Calculated properties

Task: estimate the r2SCAN result for SbSi/amorphous HfO2 (remark: a learned potential made the glass).
Answer: vacuum work function of the separated metal slab 4.602 eV and W_sep (unrelaxed) 0.843 J/m^2

Task: estimate the r2SCAN result for Mg2PtIn (P4/mmm).
Answer: mean Mg Bader volume 6.1 Å3, mean Pt Bader volume 30.8 Å3 and mean In Bader volume 32.5 Å3

Q: What does r2SCAN+rVV10 give for TiMn3RuP4 (Cmcm)?
A: The maximum magnetic moment on an individual atom is 2.81 Bohr magnetons, the magnetisation μ0M is 0.00 T, the spin polarization ratio at the Fermi energy (absolute value) is 0.00 % and the lowest energy among non-FM spin configurations, referenced to FM is -154.6 meV per magnetic atom.

Task: estimate the PBE0-1/3 result for Cd2MgZn3S6 (Pm).
Answer: theoretical energy gap 4.07 eV